rhombohedral TlYSe2 (space group R-3m), carriers: electrons by a model fitted to full electron-phonon transport (PBEsol, on bands fitted to HSE06's, with spin-orbit coupling) -> n-type PF_max (averaged over directions, model fitted to full electron-phonon matrix elements) 9.3 μW/(cm K²)
BaCu2O2 (space group I41/amd) by a model fitted to full electron-phonon transport (PBEsol, on bands fitted to HSE06's) -> n-type PF_max (averaged over directions, model fitted to full electron-phonon matrix elements) 2.6 μW/(cm K²)